DFT results

When LiRu2W(110) in Fm-3m, #225 is calculated with r2SCAN, the E_surf is 2.56 J m-2.

We ran r2SCAN+rVV10 on GeInTe2 in R-3m, #166 and found that its calculated density is 6.60 g/cc, its energy above the convex hull of competing phases is 91 meV atom⁻¹, its E_coh is 3.12 eV atom⁻¹ and its total density of states (TDOS) at EF is 0.38 per eV per atom.

In experiments on Cu on GaN, the Schottky barrier for electrons is 0.85 eV (XPS). We ran r2SCAN+rVV10 with HSE06 band edges on Cu(001) on GaN(10−10) and found that its ΦBn is 1.47 eV.

Experimentally, FRb (Fm-3m) has a zone-centre TO phonon of 156 cm⁻¹ (infrared reflectivity oscillator fit). We ran PBE+D3 on B1 FRb and found that its Γ-point TO mode frequency is 146 1/cm.

We ran DD-RSH-CAM on Ca6N3ClF2 in P-3m1 and found that its calculated band gap is 4.03 eV.

When IrSi2TiY2 in P-4m2, #115 is calculated with PET-OMat-S (machine-learned potential), the lowest optical-branch frequency at the BZ center (negative for an imaginary mode) is 87.81 1/cm.

We ran r2SCAN on Na2O7Ti3 in P2_1/m, #11 (at 300 K) and found that its median group velocity vg of the heat carriers is 2.8 km s⁻¹.

We ran r2SCAN+rVV10 on a-SnO2-WO3-GeO2 (molar ratio 66:18:16) (remark: a learned potential made the glass) and found that its 300 K min. thermal conductivity (Cahill-Pohl) is 0.79 W/(m K), its high-temperature amorphous limit of thermal conductivity (Cahill–Pohl) is 0.85 W/(m K), its longitudinal wave velocity is 4.19 km s⁻¹ and its shear wave speed is 2.33 km s⁻¹.

We ran PBEsol on AlLa2OSr in P4/mmm, #123 and found that its C33 is 106.0 GPa, its C44 is 37.45 GPa, its ħω_p (directional average) is 3.220 eV, its intraband plasma frequency ωp (E ∥ ab) is 3.393 eV, its c-axis Drude plasma frequency is 2.843 eV and its product of resistivity and electron mean free path, averaged over directions is 22.21 10⁻¹⁶ Ω m².

We ran r2SCAN+rVV10 on EuSr2Te3 in P-3m1, #164 and found that its μ_Eu is 6.91 μB.

When K2O4W in C2/m, #12 is calculated with r2SCAN with the gap of HSE06, with independent particles, the largest principal refractive index in the long-wavelength limit is 1.71 and the effective single-oscillator energy is 10.4 eV.

When ZrTi3Pd2 in P4mm is calculated with r2SCAN, the R at λ = 450 nm is 60 %, the R at λ = 550 nm is 63 %, the R at λ = 633 nm is 65 % and the R at λ = 650 nm is 65 %.

We ran an optimally tuned hybrid (PBE-based) on marcasite-type RuAs2 in Pnnm and found that its tuned percentage of short-range HF exchange is 9.5 % and its Wannier spread Ω of the orbital used for tuning is 4.89 Å².

We ran r2SCAN+rVV10 on AgSc5Te8 in F-43m, #216 (at 300 K) and found that its 50% quantile of the κL-weighted phonon frequency distribution for a 100 nm grain size is 32 1/cm and its 90% quantile of the κL-weighted phonon frequency distribution for a 100 nm grain size is 80 1/cm.

We ran LDA on the (100) surface of CuZn2Al in I4/mmm (7.5 Å film) (remark: doubtful: it includes the strain energy of another functional's geometry) and found that its E_surf is 1.36 J m-2.

We ran r2SCAN+rVV10 on C24H31BN9Tl in R3m, #160 (remark: elastically unstable) and found that its calculated density is 1.72 g/cc.

We ran r2SCAN on WRu3 in P-6m2 and found that its relative volume increase due to zero-point motion is 0.26 % of volume, its 300 K volume is 14.22 Å³/atom, its ρ(300 K) is 14.21 g/cc, its static-lattice bulk modulus is 325 GPa, its 0 K bulk modulus is 322 GPa and its 300 K bulk modulus is 316 GPa.

When TiVS4 in I41md is calculated with MACE-MPA-0 (machine-learned potential), the enthalpy of formation is -0.93 eV atom⁻¹.

We ran r2SCAN+rVV10 on BaBi2In2 in P6_3/mmc, #194 and found that its absorptive part of the interband relative permittivity at 3 eV is 17 and its absorptive part of the interband relative permittivity at 5 eV is 6.5.

When Cl2FU in Cmcm, #63 is calculated with r2SCAN+rVV10, the E_exf per unit area is 9.2 meV Å⁻², the per-atom exfoliation energy is 37 meV atom⁻¹ and the exfoliation energy from a more stable stacking is 13.8 meV Å⁻².

We ran r2SCAN+rVV10 with HSE06 band edges on TbHg(111) (Pm-3m)/BaTe3(100) (P-42_1m) (remark: this method failed a lab check: a barrier's change between two metals on one substrate; 4f levels left out) and found that its ΦBn is 0.00 eV and its ΦBp is 1.38 eV.

When orthopyroxene GeMnO3 is calculated with PBE, the calculated minimum direct band gap is 0.40 eV.

We ran HSE06 on CuFeRhS4 in P4122 and found that its calculated band gap is 0.19 eV.

When AgCdInS3 in Cm, #8 is calculated with r2SCAN+rVV10, the elastic modulus c11 is 92.4 GPa, the elastic modulus c12 is 45.4 GPa, the elastic modulus c13 is 52.7 GPa, the elastic modulus c22 is 85.6 GPa, the elastic modulus c23 is 51.9 GPa and the elastic modulus c33 is 79.6 GPa.